DFT results

We ran r²SCAN+rVV10 on Ba6RhN2 (C2/m) and found that its mass density is 4.74 g cm⁻³.

We ran r2SCAN meta-GGA on Y3Co2Sn7 (Cmmm) and found that its mass density is 7.33 g cm⁻³.

When CoThSi3 (I4mm, no. 107) is calculated with r2SCAN meta-GGA, the mass density is 7.63 g cm⁻³, the decomposition energy (negative if stable) is -19 meV per atom, the atomization energy per atom is 5.57 eV/atom and the DOS at E_F is 0.31 per eV per atom.

We ran r2SCAN meta-GGA on InTi2 (P-3m1, no. 164) and found that its mass density is 6.24 g cm⁻³, its decomposition energy (negative if stable) is 11 meV per atom, its atomization energy per atom is 4.14 eV/atom and its DOS at E_F is 0.57 per eV per atom.

When Al2ZnGeN4 (Pmn21, no. 31) is calculated with r2SCAN meta-GGA, the mass density is 4.72 g cm⁻³ and the decomposition energy (negative if stable) is -3 meV per atom.

We ran r²SCAN+rVV10 on Y2CH2 (P-3m1, no. 164) and found that its mass density is 4.59 g cm⁻³, its decomposition energy (negative if stable) is -8 meV per atom, its atomization energy per atom is 4.91 eV/atom and its DOS at E_F is 0.06 per eV per atom.

When ordered K0.5Na0.5Li2Sb (R-3m, no. 166) is calculated with r²SCAN+rVV10, the mass density is 3.08 g cm⁻³, the decomposition energy (negative if stable) is 29 meV per atom and the atomization energy per atom is 2.43 eV/atom.

We ran r2SCAN meta-GGA on Ni2SrO6 (P-31m, no. 162) and found that its mass density is 4.540 g cm⁻³, its mean NN distance is 1.906 angstrom, its lattice parameter along the a axis is 4.803 angstrom, its lattice parameter c is 5.510 angstrom and its average of the 6 shortest interatomic distances from the Ni site is 1.832 angstrom.